Simulation summary

[DFT-PBEsol] SrCl2 (space group Pnnm), on the lattice of CaCl2: average nearest-neighbor distance = 2.778 Å, mean distance d_avg of the 6 nearest atoms from the Sr site = 2.781 Å
[DFT-PBEsol] LiYbPb intermetallic, film, in (11-20) orientation,, ca. 10 Å thick: a = 8.386 Å, lattice constant b = 10.62 Å, average nearest-neighbor distance = 2.898 Å, thickness d from the bottommost to the topmost atom = 7.913 Å
[DFT-r2SCAN] tetragonal V5Mo4 intermetallic (space group I4/mmm, No. 139): resistivity–mean free path product along the worst axis = 7.10 ×10⁻¹⁶ Ω m²
[DFT-r2SCAN] tetragonal Ca2IrCu intermetallic (space group P4/mmm, No. 123): formation energy from the elements = -0.13 eV/atom